Simulation summary

Task: estimate the r2SCAN+rVV10 result for AgMnSnTe3 [P21/m].
Answer: sizes of spin moments (with spin-orbit coupling, Mn) 4.14 μB and net spin moment (with spin-orbit coupling) 4.05 μB per formula unit